* cementite (iron carbide) (space group Pnma): optB86b-vdW magnetic moment per atom 1.34 μB/atom; vs lab value: saturation moment per atom 1.2 μB (cementite, 291 K, average per Fe atom at 18 C)
* epsilon-ferric oxyhydroxide: r2SCAN+U magnetic moment per atom 0.00 μB/atom
* CaGdAgS3 (space group C2/m): DFT-r2SCAN magnetic moment per atom 0.00 μB/atom
* RuCuIr2 (space group Fm-3m): LDA (VWN) magnetic moment per atom 0.29 μB/atom
* KCu2VS4 (space group Ama2): r2SCAN+rVV10 magnetic moment per atom 0.00 μB/atom
* Lu2GeO5 (space group C2/c): DFT-r2SCAN magnetic moment per atom 0.00 μB/atom
* LaCoNiP2 (space group I-4m2), -1% biaxial strain in the (001) plane: DFT (LDA) magnetic moment per atom 0.08 μB/atom
* BaTi4O6 (space group P4/mmm): r2SCAN+U magnetic moment per atom 0.00 μB/atom